P-3m1 MgCl2(0001) on F-43m AlSb(100), fit 2 / r2SCAN+rVV10 / work of separation: 0.166 J/m² / shortest distance across: 3.74 Å / interface dipole: -0.272 eV